Calculated properties

formula; symmetry; case; theory; Re(ñ) of the film at 365 nm; k_film(365 nm)
Y4InAlSi4; P4/m; gap: HSE06, wavelength: 365, period: 100, width: 30, height: 150; r2SCAN, with independent particles; 2.56; 3.17